First-principles data

Compound, Symmetry, Method, Remark, Result
Zr3Ni3Bi4, I-43d, DFT-r2SCAN, -, volume of the conventional unit cell (40 atoms) 807.2 Å³
Cs4MgS3, P21, r2SCAN+rVV10, -, volume of the conventional unit cell 550.6 Å³; number of atoms in the cell 16
rutile vanadium dioxide, -, DFT-PBEsol, -, volume of the conventional unit cell (6 atoms) 58.40 Å³; volume per atom 9.734 Å³
RbLi2ScAs2, P-3m1, DFT-HSE06, -, volume of the conventional unit cell (6 atoms) 134.6 Å³
FeAl₂V₃O₁₂, C2/m, r2SCAN+U, -, volume of the conventional unit cell 791.3 Å³; number of atoms in the cell 72
Sc2MoAl3, R-3m, AM05, -, "volume of the conventional unit cell (hexagonal axes, 18 atoms) 319.1 Å³"
Pt₃Cu₃Al₂, Pmmm, PET-OMat-S (machine-learned potential), -, volume of the conventional unit cell (Z = 1) 110.0 Å³; volume per atom 13.76 Å³
orthorhombic antimony selenide, Pnma, BEEF-vdW, -, volume of the conventional unit cell 610.9 Å³; number of atoms in the cell 20
fluorite-type cobalt disilicide, -, DFT-PBEsol, -, volume of the conventional unit cell (Z = 4) 149.9 Å³
Sc6MoAs2, P-62m, DFT-PBEsol, -, volume of the conventional unit cell 179.6 Å³; number of atoms in the cell 9
anatase TiO2, I41/amd, Buckingham (force field), -, volume of the conventional unit cell (12 atoms) 136.0 Å³; volume per atom 11.34 Å³
AuRhSe₂, R-3m, DFT (LDA), -, volume of the conventional unit cell (hexagonal axes) 256.4 Å³; number of atoms in the cell 12
CaZn₂O₃, P3m1, rigid-ion Morse (force field), -, volume of the conventional unit cell (6 atoms) 82.26 Å³; volume per atom 13.71 Å³
Li2NiHfS4, P2/m, DFT-PBE, -, volume of the conventional unit cell 137.8 Å³; number of formula units Z 1; volume per atom 17.22 Å³
La₂Ni, C2/m, DFT-r2SCAN, doubtful: it relaxed to a cell whose proportions differ from the given one's by over 8%, volume of the conventional unit cell 336.9 Å³; number of formula units Z 4
CuCoSe₂, P3m1, DFT-PBE, not the ground state, volume of the conventional unit cell 80.07 Å³; number of formula units Z 1